Calculated properties

| crystal | symmetry | functional | remark | total spin moment [μB per formula unit] |
|---|---|---|---|---|
| Zn23Cr7HfGeN32 | Cm | r²SCAN | - | 0.00 |
| TiRuAs | Ima2 | r²SCAN+rVV10 | - | 0.30 |
| Fe3Co4Al | P4/mmm | r²SCAN | - | 14.95 |
| Co3Pd2Ni3 | R3m | r²SCAN | another spin order may be lower | 8.71 |
| SrRhO3 | Pnma | r²SCAN | - | 1.0 |
| TiAu2Al | P4/mmm | LDA (VWN) | - | 0.00 |
| MgMnTe2 | R3m | r²SCAN+rVV10 | - | 0.00 |
| Sr2Eu(PO4)2 | R-3m | r²SCAN+rVV10 | the magnetic order is undecided | 7.00 |
| MnPd5Ni6 | P4/mmm | PBEsol | another spin order may be lower | 8.83 |
| BaLuSnSe | Cmcm | r²SCAN | - | 0.00 |
| CdCrSi | C2 | PBE | doubtful; another spin order may be lower | 0.61 |
| ScTa6Ge | Pmmn | r²SCAN | - | 0.00 |
| Nb5Al3C | P63/mcm | r²SCAN | - | 0.00 |
| CdCo3O4 | P3m1 | PBE | not the ground state | 8.99 |
| Nb4C2P | Cmcm | r²SCAN | - | 0.00 |
| Sc2MnIr2Sn | P-3m1 | HSE06 | another spin order may be lower | 4.54 |